According to PET-MAD-S 1.6 (machine-learned potential), CoSc3C4 (space group Immm, #71) has a unit cell volume (Z = 2) of 176.2 Å³.
At the BEEF-vdW level, LuLaMgSiO6 (space group R3, #146) shows a unit cell volume (hexagonal axes) of 331.9 Å³, a number of formula units Z of 3 and a volume per atom of 11.06 Å³.
According to SevenNet-0 (machine-learned potential), AlGa2As2Sb (space group P3m1, #156) has a cell volume (Z = 1) of 153.2 Å³ and a volume per atom of 25.54 Å³.
At the rev-vdW-DF2 level, BiTlF4 (space group P2_1/m, #11) shows a unit cell volume (12 atoms) of 221.9 Å³.
At the DFT-LDA level, SnInCuS4 (space group I-4, #82) shows a unit cell volume of 309.8 Å³ and a number of formula units Z of 2.
According to SevenNet-l3i5 (machine-learned potential), AgPt8 (space group I4/mmm, #139) has a cell volume V (Z = 2) of 287.0 Å³ and a volume per atom of 15.95 Å³.
According to r2SCAN+D4, USb2O6 (space group C2/m) has a unit-cell volume of 267.7 Å³ and a number of atoms in the cell of 18.
According to r2SCAN meta-GGA, Sr2ZnO2I2 (space group C2/m) has a cell volume V (14 atoms) of 351.1 Å³.
At the PBE+U level, K2FeGe3Se8 (space group P21) shows a cell volume V (Z = 4) of 1752 Å³.
According to r2SCAN+rVV10, MgLiI3 (space group R-3, #148) has a cell volume V (hexagonal axes, Z = 6) of 936.3 Å³.
According to PET-OMat-S (machine-learned potential), Pd2CeCaAs2 (space group P-3m1, #164) has a conventional cell volume of 127.3 Å³, a number of atoms in the cell of 6 and a volume per atom of 21.22 Å³.
According to r2SCAN meta-GGA, Ti10FeCo (space group I4/mmm) has a cell volume (Z = 2) of 378.5 Å³ and a volume per atom of 15.77 Å³.
According to r2SCAN+rVV10, Rb2Pb2O3 (space group I213) has a unit cell volume of 651.0 Å³ and a number of formula units Z of 4.
According to SCAN, PdZr2Sb3 (space group P-4m2, #115) has a unit-cell volume (Z = 1) of 132.8 Å³ and a volume per atom of 22.13 Å³.
At the r2SCAN meta-GGA level, rocksalt carborundum shows a unit cell volume of 65.36 Å³ and a number of formula units Z of 4.
At the r2SCAN meta-GGA level, Y4Ba3O9 (space group R3, #146) shows a volume of the conventional unit cell (hexagonal axes, 48 atoms) of 817.9 Å³.
According to r2SCAN meta-GGA, Ac2PuH8 (space group Immm) has a cell volume of 278.1 Å³, a number of atoms in the cell of 22 and a volume per atom of 12.64 Å³.
According to r2SCAN meta-GGA, Sn16Cu19 (space group P1, #1) has a volume of the conventional unit cell (35 atoms) of 620.6 Å³.
According to r2SCAN+U, K3PuO4(OH)2·2H2O (space group P2_1/c, #14) has a volume of the conventional unit cell (36 atoms) of 433.8 Å³.
According to DFT (PBEsol), TaCdN2 (space group P4/mmm, #123) has a unit-cell volume (4 atoms) of 46.04 Å³ and a volume per atom of 11.51 Å³.
At the PET-OMat-S (machine-learned potential) level, PbSn4Te5 (space group I4/mmm, #139) shows a unit cell volume (20 atoms) of 668.5 Å³.
According to r2SCAN meta-GGA, ErFe4Ge2 (space group Pnnm) has a unit-cell volume (14 atoms) of 207.6 Å³.
According to SOGGA, AlWSe2S2 (space group Cmmm, #65) has a volume of the conventional unit cell of 238.2 Å³, a number of atoms in the cell of 12 and a volume per atom of 19.85 Å³.
At the r2SCAN meta-GGA level, Rh3B (space group Imm2) shows a unit cell volume of 97.36 Å³, a number of atoms in the cell of 8 and a volume per atom of 12.17 Å³.
At the PET-OMAD-S (machine-learned potential) level, K2BrF (space group P4/mmm, #123) shows a conventional cell volume of 115.1 Å³ and a number of formula units Z of 1.
At the HSE06 hybrid DFT level, AlInMg6 (space group Amm2, #38) shows a unit cell volume (16 atoms) of 351.0 Å³.
According to HSE06 hybrid DFT, Ag2ZnHfTe4 (space group I-4) has a unit cell volume (16 atoms) of 519.9 Å³.
According to PET-OMat-S (machine-learned potential), Cd6S3Se2Te (space group Cm) has a unit-cell volume of 695.6 Å³ and a number of formula units Z of 2.
According to r2SCAN meta-GGA, ZnAu (space group I4_1/amd, #141) has a conventional cell volume of 125.2 Å³ and a number of formula units Z of 4.
At the DFT (PBEsol) level, NbTaTe8 (space group P422, #89) shows a conventional cell volume (10 atoms) of 283.7 Å³ and a volume per atom of 28.37 Å³.
At the Stillinger-Weber (force field) level, ZnHgCdTe3 (space group Imm2, #44) shows a unit-cell volume (Z = 2) of 382.8 Å³ and a volume per atom of 31.90 Å³.
At the DFT (PBE) level, MgTiCo2 (space group Fm-3m) shows a unit cell volume (Z = 4) of 208.8 Å³.